DFT results

Crystal	Case	Theory	Remark	Result
amorphous SiO2	Ni_Si center, mean value for the sites sampled	DFT-HSE06	this method missed its lab check; a learned potential made the glass; HSE06 spreads holes too much in silica	vertical level above valence band (charge -1 to -2) 6.59 eV; vertical level below conduction band (charge -1 to -2) 0.90 eV; vertical level above valence band (charge -2 to -1) 4.10 eV; vertical level below conduction band (charge -2 to -1) 3.39 eV
amorphous Al2O3	In_Al center, mean value for the sites sampled	DFT-HSE06	this method missed its lab check; a learned potential made the glass	vertical level above valence band (charge -1 to 0) 2.95 eV; vertical level below conduction band (charge -1 to 0) 2.52 eV; vertical level above valence band (charge -2 to -1) 2.18 eV; vertical level below conduction band (charge -2 to -1) 3.28 eV
amorphous Al2SiO5	Cu_i center, mean value for the sites sampled	DFT-HSE06	this method missed its lab check; a learned potential made the glass; HSE06 spreads holes too much in silica; often inside a band	vertical level above valence band (charge +1 to +2) -0.43 eV; vertical level below conduction band (charge +1 to +2) 6.17 eV
amorphous HfO2	Tl_Hf center, mean value for the sites sampled	DFT-HSE06	this method missed its lab check; a learned potential made the glass	vertical level above valence band (charge -3 to -2) 1.37 eV; vertical level below conduction band (charge -3 to -2) 4.25 eV
amorphous Hf2Si2N2O5	B_Si center, mean value for the sites sampled	DFT-HSE06	this method missed its lab check in oxides; a learned potential made the glass	vertical level above valence band (charge 0 to -1) 2.27 eV; vertical level below conduction band (charge 0 to -1) 2.13 eV
amorphous HfAl2O5	Co on Al's site, mean over sites	DFT-HSE06	this method missed its lab check; a learned potential made the glass; only 2 of 6 sites gave a value	vertical level above valence band (charge -1 to -2) 6.27 eV; vertical level below conduction band (charge -1 to -2) -0.33 eV
amorphous TiO2	V_O center, mean value for the sites sampled	DFT-HSE06	this method missed its lab check; a learned potential made the glass; only 1 of 12 sites gave a value	vertical level above valence band (charge +2 to +1) 4.21 eV; vertical level below conduction band (charge +2 to +1) 0.06 eV; vertical level above valence band (charge -1 to 0) 2.96 eV; vertical level below conduction band (charge -1 to 0) 1.23 eV
amorphous La2Hf2O7	Cu_i center, mean value for the sites sampled	DFT-HSE06	this method missed its lab check; a learned potential made the glass	vertical level above valence band (charge +3 to +2) 1.84 eV; vertical level below conduction band (charge +3 to +2) 3.50 eV; vertical level above valence band (charge +2 to +1) 3.56 eV; vertical level below conduction band (charge +2 to +1) 1.77 eV; vertical level above valence band (charge +1 to +2) 0.17 eV; vertical level below conduction band (charge +1 to +2) 5.16 eV
amorphous InGaZnO4	Ta_Ga center, mean value for the sites sampled	DFT-HSE06	this method missed its lab check; a learned potential made the glass; only 2 of 6 sites gave a value	vertical level above valence band (charge 0 to +1) 1.49 eV; vertical level below conduction band (charge 0 to +1) 1.25 eV
amorphous AlN	Ti_Al center, mean value for the sites sampled	DFT-HSE06	this method missed its lab check in oxides; a learned potential made the glass; only 1 of 6 sites gave a value	vertical level above valence band (charge 0 to -1) 3.75 eV; vertical level below conduction band (charge 0 to -1) -0.28 eV